CoPtGeSi3 (space group R3m) by MACE-MPA-0 (machine-learned potential) => unit cell volume (hexagonal axes, Z = 3) 272.9 Å³, volume per atom 15.16 Å³
zinc-blende GaN (space group F-43m) by PET-OMAD-S (machine-learned potential) => unit cell volume (Z = 4) 91.08 Å³
beta-HfNI by PBE+D3(BJ) => unit cell volume (hexagonal axes, Z = 6) 364.1 Å³, volume per atom 20.23 Å³
VBe12 (space group No. 139) by r²SCAN => unit cell volume 215.3 Å³, number of atoms in the cell 26, volume per atom 8.280 Å³
UVCl6 (space group No. 12) by r2SCAN+U+rVV10 => unit cell volume (Z = 2) 415.7 Å³
Si3GeS4 (space group No. 5) by HSE06+D3 => unit cell volume 398.4 Å³, number of atoms in the cell 16
Zn2CdSb2P4 (space group No. 111) by r²SCAN => unit cell volume (Z = 1) 219.8 Å³, volume per atom 24.43 Å³
cubic PbZrO3 by GGA-PBE => unit cell volume 74.16 Å³, number of atoms in the cell 5
δ-Al3Ni2 (space group No. 164) by r²SCAN => unit cell volume 67.44 Å³, number of atoms in the cell 5, volume per atom 13.49 Å³
ZnSiO3 (space group No. 62) by r²SCAN => unit cell volume (Z = 4) 165.6 Å³
In3YSb2Te6 (space group No. 8) by r²SCAN => unit cell volume (Z = 2) 833.9 Å³
In4IBrCl2 (space group No. 10) by r2SCAN+rVV10 => unit cell volume 248.6 Å³, number of formula units Z 1
CdHg3I5Br3 (space group Pmm2) by MACE-MPA-0+D3(BJ) (machine-learned potential) => unit cell volume 452.9 Å³, number of formula units Z 1, volume per atom 37.74 Å³
Ag8Al8PoS15 (space group No. 5) by r²SCAN => unit cell volume (64 atoms) 1395 Å³, volume per atom 21.80 Å³
NaAg7MnGa7O8S8 (space group No. 1) by r²SCAN => unit cell volume (Z = 1) 583.0 Å³
Au4Ag (space group No. 166) by RPBE => unit cell volume (hexagonal axes) 280.9 Å³, number of formula units Z 3, volume per atom 18.73 Å³